Calculated properties

non-crystalline Si0.54Ca0.27La0.19O1.64 / r2SCAN+rVV10 (remark: a learned potential made the glass) / ρ 3.56 g/cm³
Cu2GaZr [P63/mmc] / DFT-r2SCAN / mass density 7.91 g/cm³ / energy relative to competing phases 21 meV per atom / cohesion energy 4.45 eV per atom / D(EF) 0.42 per eV per atom
CuLiMn3Se4 [P-43m] / DFT-r2SCAN / mass density 4.64 g/cm³ / energy relative to competing phases 64 meV per atom / cohesion energy 3.64 eV per atom
Cr2RuS5 [C2/c] / r2SCAN+rVV10 / mass density 4.88 g/cm³ / energy relative to competing phases 132 meV per atom / cohesion energy 4.50 eV per atom
hafnium(III) nitride [P63/mmc] / DFT-r2SCAN / mass density 13.75 g/cm³ / energy relative to competing phases -61 meV per atom / cohesion energy 7.49 eV per atom / D(EF) 0.10 per eV per atom [measured: HfN (Fm-3m): density = 14 g/cm³ (theoretical density), cohesive energy = 371 kcal/mol]
Ga2GeNi3Si3 [Cmce] / DFT-r2SCAN / mass density 6.47 g/cm³ / energy relative to competing phases 79 meV per atom / cohesion energy 4.45 eV per atom / D(EF) 0.23 per eV per atom
InSb7Sn4 [P3m1] / r2SCAN+rVV10 / mass density 5.78 g/cm³ / energy relative to competing phases 95 meV per atom / cohesion energy 2.95 eV per atom / D(EF) 0.17 per eV per atom
Mn2Na2S3 [C2/c] / r2SCAN+rVV10 / mass density 2.89 g/cm³ / energy relative to competing phases -22 meV per atom / cohesion energy 3.87 eV per atom